Calculated properties

lithium metagermanate (space group Cmc2_1), point defect Cl(O), site 8b at 0.15 0.18 0.4 / r2SCAN with HSE06 band edges / full width at half maximum of the emission band at room temperature for hole capture at charge -1 0.74 eV
magnesium silicon phosphide (space group Pna2_1), point defect Si(P), site 4a at 0.1 0.15 0.4 / r2SCAN with HSE06 band edges / emission bandwidth at room temperature for electron capture by a center of charge 0 0.30 eV
rubidium lithium molybdate (space group Cc), point defect Mg(Li) / r2SCAN with HSE06 band edges (remark: further charges may be stable) / full width at half maximum of the emission band at room temperature for hole capture at charge 0 0.52 eV
beta-Ga2O3 (space group C2/m), Mg on Ga's site, site 4i at 0.34 0 0.19 / r2SCAN with HSE06 band edges (remark: further charges may be stable) / emission bandwidth at room temperature for electron capture by a center of charge 0 0.65 eV
LiMo4Nd2O16Tl (space group C2/c), point defect Nd(Li) / r2SCAN with HSE06 band edges (remark: further charges may be stable) / full width at half maximum of the emission band at room temperature for hole capture at charge +1 0.48 eV
yttrium fluoroselenide (space group P2_1/m), point defect Mg(Y), site 2e at 0.54 0.25 0.37 / r2SCAN with HSE06 band edges (remark: further charges may be stable) / emission bandwidth at room temperature for electron capture by a center of charge 0 0.42 eV
S2Se4W3 (space group P-6m2), point defect S(W), site 2h at 1/3 2/3 0.32 / r2SCAN+rVV10 with HSE06 band edges (remark: further charges may be stable; The perfect crystal gains by a distortion that a defect or a carrier set off in another calculation, so it is probably unstable at 0 K, and these numbers are for the undistorted form) / emission bandwidth at room temperature for electron capture by a center of charge +1 0.16 eV
MgCd3S4 (space group P-43m), Mg vacancy / r2SCAN+rVV10 with HSE06 band edges (remark: further charges may be stable) / emission bandwidth at room temperature for electron capture by a center of charge -1 0.43 eV
Ba2Na2O2S4U (space group P-1), point defect La(Ba) / r2SCAN with HSE06 band edges (remark: further charges may be stable) / full width at half maximum of the emission band at room temperature for hole capture at charge 0 0.42 eV
SeTeZn2 (space group Cm), point defect Se(Zn), site 2a at 0.24 0 0.75 / r2SCAN+rVV10 with HSE06 band edges / full width at half maximum of the emission band at room temperature for hole capture at charge -1 0.50 eV
CuInMg2S4 (space group I-42m), point defect N(S) / r2SCAN with HSE06 band edges (remark: further charges may be stable) / emission bandwidth at room temperature for electron capture by a center of charge 0 0.31 eV
Lu2O3 (space group Ia-3), O vacancy / DD-RSH-CAM / full width at half maximum of the emission band at room temperature for hole capture at charge +1 0.65 eV
GeHf3O8 (space group P-43m), point defect N(O), site 4e at 0.2 0.2 0.2 / r2SCAN with HSE06 band edges (remark: further charges may be stable) / emission bandwidth at room temperature for electron capture by a center of charge 0 0.68 eV
Au2(SeO3)2(SeO4) (space group Cmc21), Sr on Au's site / r2SCAN+rVV10 with HSE06 band edges (remark: further charges may be stable) / full width at half maximum of the emission band at room temperature for hole capture at charge -1 0.34 eV
c-boron phosphide, point defect P(B) / r2SCAN with HSE06 band edges (remark: further charges may be stable) / full width at half maximum of the emission band at room temperature for hole capture at charge +1 0.27 eV
Na3AsS3 (space group P213), S vacancy / r2SCAN with HSE06 band edges / full width at half maximum of the emission band at room temperature for hole capture at charge 0 0.49 eV
BaMgO7Si2Sr (space group P2_1), point defect Li(Mg) / r2SCAN with HSE06 band edges (remark: further charges may be stable) / emission bandwidth at room temperature for electron capture by a center of charge 0 0.83 eV
tetragonal zirconia, point defect Co(i) / r2SCAN with HSE06 band edges (remark: further charges may be stable) / full width at half maximum of the emission band at room temperature for hole capture at charge +1 0.60 eV
normal spinel magnesium orthotitanate, point defect Li(Mg) / r2SCAN with HSE06 band edges (remark: further charges may be stable) / emission bandwidth at room temperature for electron capture by a center of charge 0 0.70 eV
Hf2N2S (space group P-3m1), point defect V(N) / r2SCAN with HSE06 band edges (remark: further charges may be stable) / emission bandwidth at room temperature for electron capture by a center of charge +2 0.42 eV
Bi10O24Se3 (space group C2), point defect N(O), site 4c at 0.17 0.74 0.97 / r2SCAN with HSE06 band edges / emission bandwidth at room temperature for electron capture by a center of charge 0 0.55 eV
cubic scandium oxide, point defect Mg(Sc), site 24d at 0.29 0 0.25 / r2SCAN with HSE06 band edges / emission bandwidth at room temperature for electron capture by a center of charge 0 0.67 eV
orthorhombic tin selenide (space group Pnma), point defect Sn(Se) / r2SCAN+rVV10 with HSE06 band edges (remark: further charges may be stable) / emission bandwidth at room temperature for electron capture by a center of charge +4 0.22 eV
calcium acid pyrophosphate (space group C2/c), point defect S(O), site 4e at 0 0.53 0.25 / r2SCAN with HSE06 band edges (remark: further charges may be stable) / emission bandwidth at room temperature for electron capture by a center of charge +1 0.83 eV